Simulation summary

| compound | space group | functional | Te 5p-band center vs. EF (occupied states) [eV] |
|---|---|---|---|
| In3Te | Pmmn | r²SCAN+rVV10 | -2.88 |